Within r2SCAN+D3(BJ), C₂Cl₁₆Si₆ (space group P1̄) (at 1.5 GPa) is found to have a calculated energy band gap of 4.93 eV.
The (112̄0) surface of SnGaHf₄N₂ (space group P6̄m2) (4.8 Å slab) was studied in DFT-PBEsol, where its calculated energy band gap equals 0.00 eV.
Within HISS, beta-Mo₂ZrO₈ (+2% uniaxial strain parallel to [100]) is found to have a calculated energy band gap of 5.04 eV.
Within DFT-HSE06, ZnEr₂S₄ (space group Pnma) (remark: 4f levels left out) is found to have a calculated energy band gap of 3.33 eV.
ScCeRb₂S₄ (space group P2/m) was studied in DFT-HSE06, where its calculated energy band gap equals 2.55 eV.
BaSr2WO6 (space group C2/m) was studied in DFT-HSE06, where its calculated energy band gap equals 4.24 eV.
Bi₃La₇N₂ (space group Cmmm) was studied in HISS, where its calculated energy band gap equals 0.00 eV.
Within DD-r2SCANH with spin-orbit coupling, Pb4ZnBeSi4O14 (space group P-4) is found to have a calculated energy band gap of 5.09 eV.
Within DFT-HSE06, Cd₃S₂Se (space group Immm) is found to have a calculated energy band gap of 0.70 eV.
K₂GeTeS₂ (space group C2/m) was studied in DFT-HSE06, where its calculated energy band gap equals 2.17 eV.
Within DFT-HSE06, CsTlH₂F₄ (space group I422) is found to have a calculated energy band gap of 6.46 eV.
AlBAsSb (space group R3m) (at 4 GPa) was studied in DFT-HSE06, where its calculated energy band gap equals 0.00 eV.
Within DFT-HSE06, RbBe2Br5 (space group C2) is found to have a calculated energy band gap of 6.07 eV.
HfSH₂ (space group Pmn2₁) was studied in DFT-HSE06, where its calculated energy band gap equals 0.67 eV.
Within DFT-HSE06, MnBi₁₂O₂₀ (space group C2) is found to have a calculated energy band gap of 2.49 eV.
Within DFT-HSE06, MoNbS₄ (space group Cmm2) is found to have a calculated energy band gap of 0.53 eV.